Computed values

With r2SCAN+rVV10, we obtain for KAlTe2 (space group C2/c) an electron mass 8° off the a-axis of 0.39 m0, an effective mass of electrons along the crystallographic b axis of 0.42 m0 and a conduction-band effective mass at 8° from the normal to the (001) plane of 2.0 m0.
Calculations on Bi2Ga2Al2O9 (space group Pbam) with r²SCAN yield an electron effective mass along the c axis of 0.49 m0, an effective mass of electrons along the crystallographic a axis of 0.50 m0 and an effective mass of electrons along the crystallographic b axis of 1.3 m0.
With r2SCAN+rVV10, we obtain for Cs3SrGe2Cl9 (space group P-3m1) an in-plane (ab) electron effective mass of 0.62 m0 and an electron effective mass along the c axis of 0.98 m0.
With r²SCAN, we obtain for KAgO (space group I4/mmm) an in-plane (ab) electron effective mass of 0.49 m0 and an electron effective mass along the c axis of 5.2 m0.
With r2SCAN+rVV10, we obtain for TbSeBr (space group Pmmn) an effective mass of electrons along the crystallographic a axis of 0.53 m0, an electron effective mass along the c axis of 0.89 m0 and an effective mass of electrons along the crystallographic b axis of 1.5 m0.
With r2SCAN+rVV10, we obtain for C9H11ClN2O (space group P-1) an electron mass 12° off the a-axis of 6.7 m0, a conduction-band effective mass at 13° from the normal to the (001) plane of 10 m0 and an electron effective mass me* (14° off the b-axis) of 33 m0.
Calculations on Li4DyHo3S8 (space group R-3m) with r²SCAN yield an in-plane (ab) electron effective mass of 0.46 m0 and an electron effective mass along the c axis of 0.57 m0.
With r2SCAN+rVV10, we obtain for Rb2NaBiCl6 (space group P21/c) an effective mass of electrons along the crystallographic b axis of 0.70 m0, an effective electron mass at 25° to the a* axis of 0.93 m0 and a conduction-band effective mass at 6° from [10−1] of 1.9 m0.
With r2SCAN+U, we obtain for FeTe2O5 (space group Pna21) an effective mass of electrons along the crystallographic a axis of 0.80 m0, an effective mass of electrons along the crystallographic b axis of 1.3 m0 and an electron effective mass along the c axis of 4.2 m0.
With r2SCAN+rVV10, we obtain for CsAgAu2Se2 (space group C2/m) an effective mass of electrons along the crystallographic b axis of 0.28 m0, a conduction-band effective mass at 15° from the normal to the (001) plane of 0.39 m0 and an electron mass 15° off the a-axis of 0.70 m0.
With r2SCAN+rVV10, we obtain for C10H14Br2Ru (space group P-1) a conduction-band effective mass at 6° from [10−1] of 2.6 m0, a conduction-band effective mass at 9° from [111] of 15 m0 and a conduction-band effective mass at 12° from [1−10] of 18 m0.
With r2SCAN+rVV10, we obtain for Na2CdSnCl6 (space group R3) an in-plane (ab) electron effective mass of 1.0 m0 and an electron effective mass along the c axis of 0.67 m0.